DFT results

With r2SCAN, we obtain for CoBaF₆ [R3̄m, no. 166] a unit-cell volume (hexagonal axes, 24 atoms) of 335.9 Å³ and a volume per atom of 14.00 Å³.
Calculations on VHfBaSrO₆ [F4̄3m, no. 216] with PBEsol yield a unit-cell volume of 508.7 Å³ and a number of atoms in the cell of 40.
With r2SCAN, we obtain for NbSiC [P4/nmm, no. 129] a unit-cell volume (Z = 2) of 71.35 Å³.
Calculations on Al₃Fe₄ [I4/mmm, no. 139] with r2SCAN yield a unit-cell volume of 174.6 Å³ and a number of atoms in the cell of 14.
Calculations on Cu₂NiGeP₄ [P2₁, no. 4] with r2SCAN+rVV10 yield a unit-cell volume of 1242 Å³, a number of formula units Z of 10 and a volume per atom of 15.53 Å³.
Calculations on Na3BaSr2AsSb2 [Amm2] with HSE06 yield a unit-cell volume of 568.5 Å³ and a number of formula units Z of 2.
Calculations on SnCu₆Sb [Pmm2, no. 25] with PBE yield a unit-cell volume (Z = 1) of 118.8 Å³ and a volume per atom of 14.86 Å³.
Calculations on Nb4Pd [Fmmm] with HSE06 yield a unit-cell volume (Z = 4) of 342.0 Å³ and a volume per atom of 17.10 Å³.